{"formula": "BiCrIrO6", "sg": "P42nm", "xc": "r²SCAN+U", "g(EF) [per eV per atom]": 0.084}
{"formula": "BiPd9Mg2", "sg": "P4/mmm", "xc": "DFT (r2SCAN)", "g(EF) [per eV per atom]": 0.81}
{"formula": "Ni2Ca2Si", "sg": "C2/c", "xc": "DFT (r2SCAN)", "g(EF) [per eV per atom]": 0.51}
{"formula": "PdCuAuAl", "sg": "F-43m", "xc": "DFT (r2SCAN)", "g(EF) [per eV per atom]": 0.31}
{"formula": "Ga3Mo2Ta4C3", "sg": "C2/c", "xc": "DFT (r2SCAN)", "g(EF) [per eV per atom]": 0.41}
{"formula": "Al10Rh2Mg", "sg": "Cmcm", "xc": "DFT (r2SCAN)", "g(EF) [per eV per atom]": 0.21}
{"formula": "Rb2Pd2NpTe4", "sg": "C2/m", "xc": "r²SCAN+rVV10", "g(EF) [per eV per atom]": 0.46}
{"formula": "VFeRuGa", "sg": "F-43m", "xc": "DFT (r2SCAN)", "g(EF) [per eV per atom]": 0.085}
{"formula": "Au3CuLa3", "sg": "Imm2", "xc": "DFT (r2SCAN)", "g(EF) [per eV per atom]": 0.81}
{"formula": "Pt9Ca3B2As", "sg": "P-3m1", "xc": "DFT (r2SCAN)", "g(EF) [per eV per atom]": 0.26}
{"formula": "Nb3TaSe2", "sg": "C2/m", "xc": "DFT (r2SCAN)", "g(EF) [per eV per atom]": 0.50}
{"formula": "ScTi5Co6", "sg": "Immm", "xc": "DFT (r2SCAN)", "g(EF) [per eV per atom]": 0.50}
{"formula": "Cu5Pd6As", "sg": "Immm", "xc": "DFT (r2SCAN)", "g(EF) [per eV per atom]": 0.29}
{"formula": "Ce4Rh4Si3", "sg": "C2/c", "xc": "DFT (r2SCAN)", "g(EF) [per eV per atom]": 0.87}
{"formula": "Np3UK4S8", "sg": "R-3m", "xc": "r²SCAN+rVV10", "g(EF) [per eV per atom]": 0.052}
{"formula": "Sc4Ni2Ga5", "sg": "P2/m", "xc": "DFT (r2SCAN)", "g(EF) [per eV per atom]": 0.53}
{"formula": "PtNi5", "sg": "P-62m", "xc": "DFT (r2SCAN)", "g(EF) [per eV per atom]": 1.38}
{"formula": "Zn4Sr3Ge4", "sg": "Immm", "xc": "DFT (r2SCAN)", "g(EF) [per eV per atom]": 0.26}
{"formula": "Ga4Au5", "sg": "I4/m", "xc": "DFT (r2SCAN)", "g(EF) [per eV per atom]": 0.32}
{"formula": "AlZrY2N", "sg": "P4/mmm", "xc": "DFT (r2SCAN)", "g(EF) [per eV per atom]": 0.54}
{"formula": "NiIr8", "sg": "I4/mmm", "xc": "DFT (r2SCAN)", "g(EF) [per eV per atom]": 1.06}
{"formula": "Ir3RhCo4", "sg": "C2/m", "xc": "DFT (r2SCAN)", "g(EF) [per eV per atom]": 1.06}
{"formula": "Cu6LaCa2", "sg": "P6/mmm", "xc": "DFT (r2SCAN)", "g(EF) [per eV per atom]": 0.59}
{"formula": "In4Ni15V", "sg": "P4/mmm", "xc": "DFT (r2SCAN)", "g(EF) [per eV per atom]": 0.59}